Computed values

r2SCAN+rVV10 predicts that cubic NbN(100) on hexagonal GaN(101̄0) has a shortest nearest-neighbour distance across the interface of 2.09 Å and a dipole potential step across the interface of -1.40 eV.

r2SCAN+rVV10 gives Ti₂TaTe₆ (titanium tantalum telluride) (C2/m) a Ti 3d orbital occupancy per atom of 2.8, an occupied Ti 3d band center relative to the Fermi level of -2.36 eV, a Ta 5d orbital occupancy per atom of 4.0, an occupied Ta 5d band center relative to the Fermi level of -3.00 eV, a Te 5s orbital occupancy per atom of 1.8 and an occupied Te 5s band center relative to the Fermi level of -11.44 eV.